Computed values

When Li$_{2}$N$_{2}$Si (Pna2$_{1}$, No. 33) is calculated with r²SCAN, the volume of the unit cell (20 atoms) is 179.4 Å³ and the volume per atom is 8.970 Å³.

We ran MS-PBEl on AuLiZr$_{2}$ (P4/mmm, No. 123) and found that its volume of the unit cell is 75.38 Å³ and its number of atoms in the cell is 4.

We ran revTPSS on Mo$_{2}$Si$_{2}$TiZr (P4mm, No. 99) and found that its volume of the unit cell is 96.77 Å³ and its number of formula units Z is 1.

We ran r²SCAN on NaBiS$_{2}$ (sodium bismuth sulfide) (I4$_{1}$/amd, No. 141) and found that its volume of the unit cell (16 atoms) is 374.1 Å³.

When Ca$_{2}$H$_{9}$MgNi$_{3}$ (P$\bar{3}$m1, No. 164) is calculated with revPBE, the volume of the unit cell is 128.1 Å³, the number of atoms in the cell is 15 and the volume per atom is 8.540 Å³.

We ran r²SCAN+rVV10 on Tl2CeP2S7 (P21/c) and found that its volume of the unit cell (48 atoms) is 1205 Å³.

We ran r²SCAN on K2SO3 (P-3m1) and found that its volume of the unit cell (12 atoms) is 212.9 Å³.

When GeO$_{8}$Sn$_{2}$Ta (I$\bar{4}$2m, No. 121) is calculated with PBE, the volume of the unit cell (24 atoms) is 267.3 Å³.

We ran r²SCAN on LaTe$_{4}$Tl (P4/nbm, No. 125) and found that its volume of the unit cell (12 atoms) is 430.4 Å³ and its volume per atom is 35.87 Å³.

When Cu2O (Pn-3m) is calculated with PBE+D3, the volume of the unit cell (6 atoms) is 79.46 Å³.

When Pb2Cd(BO3)2 (P-3) is calculated with vdW-DF3-opt2, the volume of the unit cell is 174.9 Å³ and the number of atoms in the cell is 11.

When Cu$_{2}$HgSiTe$_{4}$ (Ama2, No. 40) is calculated with PET-OMat-S+D3(BJ) (machine-learned potential), the volume of the unit cell is 880.2 Å³, the number of atoms in the cell is 32 and the volume per atom is 27.51 Å³.